Computed values

r²SCAN predicts that tetragonal Ti2W in I4/mmm has an interband ε2 (0.5 eV) of 42, an interband ε2 (0.75 eV) of 40, an interband ε2 (1 eV) of 33, an interband ε2 (1.25 eV) of 31, an interband ε2 (1.5 eV) of 27 and an interband ε2 (2 eV) of 20. r²SCAN gives NiPdPtSn in P4/nmm an interband ε2 (3 eV) of 10 and an interband ε2 (5 eV) of 7.2. r²SCAN predicts that tetragonal CaIn2Ga in P4/mmm has an interband ε2 (3 eV) of 4.9 and an interband ε2 (5 eV) of 4.3. r²SCAN predicts that W2Ga2Al7 in C2/m has an interband ε2 (3 eV) of 21 and an interband ε2 (5 eV) of 18. r²SCAN gives tetragonal LaMg2In2 in P4/nmm an interband ε2 (3 eV) of 14 and an interband ε2 (5 eV) of 4.9. r²SCAN predicts that Sr2Cu3AuSn4 in P-4m2 has an interband ε2 (3 eV) of 11 and an interband ε2 (5 eV) of 5.9. r²SCAN predicts that orthorhombic BaZnGa2Ge in Imm2 has an interband ε2 (0.5 eV) of 60, an interband ε2 (0.75 eV) of 31, an interband ε2 (1 eV) of 22, an interband ε2 (1.25 eV) of 22, an interband ε2 (1.5 eV) of 25 and an interband ε2 (2 eV) of 24. r²SCAN gives orthorhombic Zr6Zn5Sn in Immm an interband ε2 (0.5 eV) of 64, an interband ε2 (0.75 eV) of 47, an interband ε2 (1 eV) of 35, an interband ε2 (1.25 eV) of 24, an interband ε2 (1.5 eV) of 20 and an interband ε2 (2 eV) of 17. r2SCAN+rVV10 gives orthorhombic K2TlAs in Pbcm an interband ε2 (0.5 eV) of 7.6, an interband ε2 (0.75 eV) of 4.6, an interband ε2 (1 eV) of 5.8, an interband ε2 (1.25 eV) of 6.0, an interband ε2 (1.5 eV) of 5.0 and an interband ε2 (2 eV) of 6.3. r²SCAN predicts that monoclinic Ba2Pd6PtP in C2/m has an interband ε2 (3 eV) of 11 and an interband ε2 (5 eV) of 5.0. r2SCAN+rVV10 predicts that monoclinic HfTaSe4 in P2/m has an interband ε2 (0.5 eV) of 1.7, an interband ε2 (0.75 eV) of 1.7, an interband ε2 (1 eV) of 3.5, an interband ε2 (1.25 eV) of 5.6, an interband ε2 (1.5 eV) of 7.8 and an interband ε2 (2 eV) of 9.8. r²SCAN gives tetragonal V5Mo4Cr in P4/mmm an interband ε2 (3 eV) of 24 and an interband ε2 (5 eV) of 14. r²SCAN predicts that monoclinic Ca2RhAs2 in C2/m has an interband ε2 (3 eV) of 7.7 and an interband ε2 (5 eV) of 6.6. r²SCAN gives Hf4IrPd in P4/mcc an interband ε2 (3 eV) of 11 and an interband ε2 (5 eV) of 9.3. r²SCAN gives hexagonal BaPd3In2 in P6/mmm an interband ε2 (3 eV) of 9.6 and an interband ε2 (5 eV) of 5.1. r²SCAN predicts that orthorhombic V6MoIr in Amm2 has an interband ε2 (0.5 eV) of 92, an interband ε2 (0.75 eV) of 73, an interband ε2 (1 eV) of 54, an interband ε2 (1.25 eV) of 44, an interband ε2 (1.5 eV) of 37 and an interband ε2 (2 eV) of 28. r²SCAN gives Cu6AuGe2 in P-62m an interband ε2 (3 eV) of 9.6 and an interband ε2 (5 eV) of 7.3. r²SCAN gives tetragonal Ca2Pd4GaGe3 in P-4m2 an interband ε2 (3 eV) of 4.2 and an interband ε2 (5 eV) of 6.4. r²SCAN gives ScHf3Ni4 in Pm an interband ε2 (3 eV) of 13 and an interband ε2 (5 eV) of 9.6. r²SCAN gives tetragonal TbNi4P2 in P42/mnm an interband ε2 (3 eV) of 9.7 and an interband ε2 (5 eV) of 8.1. r2SCAN+U predicts that cubic LaCu3Ni4O12 in Im-3 has an interband ε2 (0.5 eV) of 24, an interband ε2 (0.75 eV) of 15, an interband ε2 (1 eV) of 14, an interband ε2 (1.25 eV) of 11, an interband ε2 (1.5 eV) of 9.0 and an interband ε2 (2 eV) of 7.5. r²SCAN gives monoclinic Sc4CoAu in C2/c an interband ε2 (3 eV) of 15 and an interband ε2 (5 eV) of 6.2. r²SCAN predicts that tetragonal YAu8 in I4/mmm has an interband ε2 (3 eV) of 7.1 and an interband ε2 (5 eV) of 6.9. r²SCAN gives tetragonal VRhGa2 in P4/mmm an interband ε2 (3 eV) of 14 and an interband ε2 (5 eV) of 8.9. r²SCAN gives tetragonal BaAg2BSe4 in I-42m an interband ε2 (3 eV) of 2.0 and an interband ε2 (5 eV) of 5.8. r²SCAN predicts that monoclinic NiRu3P4 in Pm has an interband ε2 (3 eV) of 15 and an interband ε2 (5 eV) of 15. r²SCAN predicts that cubic La4ON3 in Pm-3m has an interband ε2 (0.5 eV) of 4.6, an interband ε2 (0.75 eV) of 0.94, an interband ε2 (1 eV) of 0.40, an interband ε2 (1.25 eV) of 0.28, an interband ε2 (1.5 eV) of 0.28 and an interband ε2 (2 eV) of 2.4. r²SCAN predicts that Mg2InGa8 in P4/mmm has an interband ε2 (0.5 eV) of 172, an interband ε2 (0.75 eV) of 123, an interband ε2 (1 eV) of 93, an interband ε2 (1.25 eV) of 63, an interband ε2 (1.5 eV) of 60 and an interband ε2 (2 eV) of 27. r²SCAN gives La2PdPt3P4 in P-4m2 an interband ε2 (3 eV) of 12 and an interband ε2 (5 eV) of 8.8. r²SCAN predicts that tetragonal Sc4Mg3Pt in P4/mmm has an interband ε2 (0.5 eV) of 66, an interband ε2 (0.75 eV) of 34, an interband ε2 (1 eV) of 24, an interband ε2 (1.25 eV) of 20, an interband ε2 (1.5 eV) of 18 and an interband ε2 (2 eV) of 13. r²SCAN predicts that tetragonal LaAg4Al8 in I4/mmm has an interband ε2 (0.5 eV) of 90, an interband ε2 (0.75 eV) of 57, an interband ε2 (1 eV) of 53, an interband ε2 (1.25 eV) of 44, an interband ε2 (1.5 eV) of 39 and an interband ε2 (2 eV) of 31. r²SCAN predicts that monoclinic Y2Rh2Cu in C2/c has an interband ε2 (3 eV) of 16 and an interband ε2 (5 eV) of 6.8.